| crystal | symmetry | system | theory | remark | result |
|---|---|---|---|---|---|
| Ag2Pt3O8 | C2/m | - | r2SCAN meta-GGA | - | compression modulus 111 GPa |
| K2Se2O7 | C2/c | - | r2SCAN meta-GGA | - | B/G ratio 1.99; speed of longitudinal sound waves 3.72 km/s; transverse wave speed c_T 2.04 km/s; average sound velocity 2.27 km/s; characteristic Debye temperature Θ 266 K; lower limit of lattice thermal conductivity 0.67 W/mK |
| Ca2MgZn3 | R-3m | - | PET-MAD-S 1.6 (machine-learned potential) | - | lowest optical phonon frequency at Γ (imaginary shown as negative) 80.05 1/cm |
| TlCu2S2 | I4/mmm | - | r2SCAN meta-GGA | - | DOS at E_F with SOC 0.52 per eV per atom |
| Sn3Si2 | R-3m | +2% biaxial strain in the (0001) plane, other dimensions held | r2SCAN meta-GGA | - | nearest-neighbor distance averaged over all atoms 2.587 angstrom; smallest first-neighbour distance of silicon 2.361 angstrom; longest Si–X distance (X = first-shell neighbor) 2.679 angstrom |
| TiVMoMn | F-43m | - | r2SCAN meta-GGA | - | electron occupation of the 3d subshell per manganese atom 5.7; band center ε_3d − E_F of occupied Mn states -2.38 eV |
| Na4YSc3Se8 | R-3m | - | r2SCAN meta-GGA | - | V_zz(Y) 0.84 ×10²¹ V/m²; η_Q(Y) 0.00; V_zz(Sc) -0.32 ×10²¹ V/m²; η_Q(Sc) 0.57; Sc quadrupolar coupling magnitude 1.68 MHz; highest nuclear quadrupole resonance frequency of scandium 0.348 MHz |
| La5Sb4S | I4/m | - | r2SCAN meta-GGA | - | calculated E_gap 0.00 eV |
| silver orthothioantimonite | P2_1/c | hole-type charge carriers | HSE06 + spin-orbit coupling | - | Seebeck coefficient α for a doping density of 1e+18/cm³ at 300 K 592 μV/K; Seebeck coefficient α for a doping density of 1e+19/cm³ at 300 K 396 μV/K; Seebeck coefficient α for a doping density of 1e+20/cm³ at 300 K 216 μV/K; Seebeck coefficient α for a doping density of 1e+21/cm³ at 300 K 72 μV/K |
| a-Si-Al-Zr-Sr-O-N (cation ratio Si:Al:Zr:Sr = 42:23:23:12, N/(N+O) = 0.44) | - | - | r2SCAN+rVV10 | a learned potential made the glass; this method failed its lab check; its conductivities tend to be low | Allen–Feldman thermal conductivity κ_AF at T = 600 K 1.04 W/mK |
| Ti3InN | Cmmm | - | r2SCAN meta-GGA | - | mean atoms-in-molecules (AIM) basin volume for Ti 12.1 Å³; mean atoms-in-molecules (AIM) basin volume for In 27.9 Å³; mean atoms-in-molecules (AIM) basin volume for N 12.0 Å³ |
| HfMo2 on GaP(001) | - | - | r2SCAN with HSE06 band edges | this method failed its lab check | n-type barrier height 1.09 eV; p-type barrier height 1.14 eV |
| Bi5Fe2O12 | C2/m | - | r2SCAN+U | - | elastic tensor component C11 207 GPa; elastic tensor component C12 92.9 GPa; elastic tensor component C13 104 GPa; elastic tensor component C22 200 GPa; elastic tensor component C23 98.3 GPa; elastic tensor component C33 195 GPa |
| Hf5Ta2C7 | P-1 | - | r2SCAN+SOC | - | density of electronic states g(E) within roughly 0.4 eV on either side of the Fermi level 0.192 states/eV per atom |
| GaAl2NP2 | Imm2 | at 1.5 GPa | DFT (PBEsol) | without LO-TO splitting | highest phonon wavenumber at q = 0 (without LO–TO splitting) 704 1/cm |
| HfCo2Sn2 | Pmmn | - | r2SCAN meta-GGA | - | magnetic moment on the hafnium atom -0.06 μB |
| BiScIrO6 | P-31c | - | r2SCAN meta-GGA | - | normalized volume derivative of the magnetic moment, (V/M)(dM/dV) 1.06; B 119 GPa |
| Ba3ZnFe2O9 | P-3m1 | - | r2SCAN+U | - | compression modulus 128 GPa |
| Ni5CoSe8 | F-43m | - | r2SCAN meta-GGA | - | formation energy -0.36 eV atom⁻¹ |
| Na2Mg2FeH8 | Pbam | at 300 K | r2SCAN meta-GGA | - | size of cubic forces relative to harmonic forces in per cent for classical thermal motion 20; percentage contribution of tunneling to thermal conductivity 6 |
| Hf2Cu2GeSiBiSb | I212121 | - | r2SCAN meta-GGA | - | density of electronic states g(E) within roughly 0.4 eV on either side of the Fermi level 0.242 states/eV per atom; energy relative to the composition-weighted average of Hf2Cu2GeSiSb2 and Hf2Cu2GeSiBi2 in their P-4m2 forms 4.083 meV/atom |
| (110)-oriented A-site-ordered perovskite SrCu3Ru4O12 surface | - | terminated by 2 O over Cu2Ru2O2 | r2SCAN meta-GGA | - | E_vac − E_F 5.16 eV |
| C16H6O10Ti2 | I4122 | - | r2SCAN+rVV10 | - | convex hull distance ΔE_hull 183 meV/atom; E_coh per atom 6.05 eV atom⁻¹; mass density 1.11 g/cm³ |
| Rb3SnF7 | Cm | - | r2SCAN meta-GGA | - | formation energy -2.93 eV atom⁻¹ |